PBEsol+DMFT gives intermetallic CaTi2Cu3 in P4/mmm (with the lattice vectors of CaTi2Ir3) a Sommerfeld coefficient of 28.170 mJ/(mol K²).
PBEsol+DMFT predicts that molybdenum cobalt silicide (Mo2Co3Si4) in Imm2 has a Sommerfeld coefficient of 22.365 mJ/(mol K²).